Computed values

Cu2GeSe3 in Cc by Boltzmann equation in the hybrid HSE06 => anisotropy factor κ_lat(max)/κ_lat(min) at T = 300 K from the BTE with the HSE06 hybrid functional 1.30, phonon thermal conductivity κph in the direction where it is lowest, from the Boltzmann equation with HSE06 at 300 K 2.53 W/m-K, average phonon broadening relative to mode frequency at 300 K from the BTE with the HSE06 hybrid functional 4.28 %, κl,avg (HSE06, T = 300 K) 2.91 W/m-K; vs experimental value: Cu2GeSe3 (tetragonal): thermal conductivity 2.4 W/(m K) (300 K, with excess Ge)
CuGdO2 in R-3m by Boltzmann equation in the hybrid HSE06 (remark: without scattering by spins) => anisotropy factor κ_lat(max)/κ_lat(min) at T = 300 K from the BTE with the HSE06 hybrid functional 1.42, phonon thermal conductivity κph in the direction where it is lowest, from the Boltzmann equation with HSE06 at 300 K 19.87 W/m-K, κl,avg (HSE06, T = 300 K) 22.62 W/m-K